Within r2SCAN+rVV10, C12H9ClN2O4S [Cc] is found to have a size of the Cl NMR quadrupolar coupling CQ of 69.3 MHz and a highest Cl NQR frequency of 34.7 MHz.

RbLiHfSe3 [Cmcm] was studied in r2SCAN+rVV10, where its size of the Li NMR quadrupolar coupling CQ equals 0.020 MHz, its highest Li NQR frequency equals 0.010 MHz, its hafnium electric field gradient (Vzz) equals 7.04 ×10²¹ V/m², its Hf-site field-gradient asymmetry parameter equals 0.10, its size of the Hf NMR quadrupolar coupling CQ equals 574 MHz and its highest Hf NQR frequency equals 123 MHz.

Rb2LiRhH6 [P-3m1] was studied in r2SCAN, where its size of the H NMR quadrupolar coupling CQ equals 0.068 MHz and its highest H NQR frequency equals 0.053 MHz.

HfCrCo [Imma] was studied in r2SCAN, where its size of the Cr NMR quadrupolar coupling CQ equals 11.9 MHz, its highest Cr NQR frequency equals 6.69 MHz, its cobalt electric field gradient (Vzz) equals 2.22 ×10²¹ V/m², its Co-site field-gradient asymmetry parameter equals 0.38, its size of the Co NMR quadrupolar coupling CQ equals 22.6 MHz and its highest Co NQR frequency equals 4.77 MHz.

Ti2CrMnIr2Al2 [P-4m2] was studied in r2SCAN, where its size of the Cr NMR quadrupolar coupling CQ equals 5.92 MHz, its highest Cr NQR frequency equals 2.96 MHz, its manganese electric field gradient (Vzz) equals -1.44 ×10²¹ V/m², its Mn-site field-gradient asymmetry parameter equals 0.10, its size of the Mn NMR quadrupolar coupling CQ equals 11.5 MHz and its highest Mn NQR frequency equals 3.45 MHz.

Within r2SCAN, Ca2Rh3GaSi4 [P-4m2] is found to have a size of the Ga NMR quadrupolar coupling CQ of 11.2 MHz and a highest Ga NQR frequency of 5.62 MHz.

LaMg9Zn2 [I41/amd] was studied in r2SCAN, where its size of the Zn NMR quadrupolar coupling CQ equals 5.77 MHz and its highest Zn NQR frequency equals 1.53 MHz.

Within r2SCAN, NiRuPt2 [Pmmm] is found to have a size of the Ru NMR quadrupolar coupling CQ of 21.4 MHz and a highest Ru NQR frequency of 6.29 MHz.